LuCdF₅ [P6₃/mmc, hexagonal]; DFT-PBE; unit cell volume (14 atoms) 190.0 Å³; volume per atom 13.57 Å³
Hf₂GeSiO₈ [I4̄m2, tetragonal]; DFT (r2SCAN); unit cell volume 268.7 Å³; number of formula units Z 2
Fe₇Ni [P6̄m2, hexagonal]; DFT-PBEsol; unit cell volume (8 atoms) 79.54 Å³
ordered Si₀.₂₅Ge₀.₇₅O₂ [P2/m, monoclinic]; PET-MAD-S 1.6 (machine-learned potential); unit cell volume 107.1 Å³; number of atoms in the cell 12
W₂MoSe₄S₂ [P3m1, trigonal]; r²SCAN+D4; unit cell volume 194.7 Å³; number of formula units Z 1
RbPuSnSe₃ [P2₁/m, monoclinic]; r²SCAN+rVV10; unit cell volume 402.8 Å³; number of formula units Z 2; volume per atom 33.57 Å³
NaCl-type lanthanum mononitride; optB86b-vdW; unit cell volume 147.0 Å³; number of formula units Z 4
fluorite-type cobalt disilicide [Fm3̄m, cubic]; OFR2; unit cell volume (Z = 4) 150.1 Å³
Mg₂ZrIn [C2/m, monoclinic]; DFT-PBEsol; unit cell volume 167.5 Å³; number of atoms in the cell 8
CsCl-type MgPd [Pm-3m]; DFT (r2SCAN); unit cell volume 31.40 Å³; number of atoms in the cell 2
AgCuTl₂S₄ [I4̄2m, tetragonal]; DFT-PBEsol; unit cell volume 372.4 Å³; number of formula units Z 2
PbBi₆Se₁₀ [R3̄m, rhombohedral]; GFN1-xTB (tight binding); unit cell volume (hexagonal axes) 1312 Å³; number of formula units Z 3
InSbTe₃ [C2/m, monoclinic]; PBE+D3(BJ); unit cell volume 616.5 Å³; number of formula units Z 4
BeCd₃SeTe₃ [Cm, monoclinic]; PET-OMAD-S (machine-learned potential); unit cell volume (16 atoms) 469.3 Å³
In₂NP [P3m1, trigonal]; MACE-MPA-0 (machine-learned potential); unit cell volume (Z = 1) 82.42 Å³; volume per atom 20.61 Å³
CaAs₂O₄ [P4₂/mbc, tetragonal]; DFT (r2SCAN); unit cell volume (Z = 4) 483.8 Å³